{"formula": "TiMoGaC", "sg": "P-6m2", "xc": "r2SCAN", "first-neighbor distance r(Ti–C) [angstrom]": 2.09, "first-neighbor distance r(Mo–C) [angstrom]": 2.12, "first-neighbor distance r(Mo–Ga) [angstrom]": 2.75, "first-neighbor distance r(Ti–Ga) [angstrom]": 2.79}